Compound & Symmetry & Functional & Result \\
\hline
CaPdAl6 & P4/mmm & MACE-MPA-0 (machine-learned potential) & unit cell volume 155.6 Å³; number of atoms in the cell 8; volume per atom 19.45 Å³ \\
InBeN & Cmce & GGA-PBEsol & unit cell volume 315.6 Å³; number of formula units Z 8 \\
Li2Y2NpS6 & C2/m & r²SCAN & unit cell volume (Z = 2) 498.7 Å³ \\
Mn3FeGe4 & R3 & MACE-MPA-0 (machine-learned potential) & unit cell volume (hexagonal axes, 24 atoms) 320.6 Å³ \\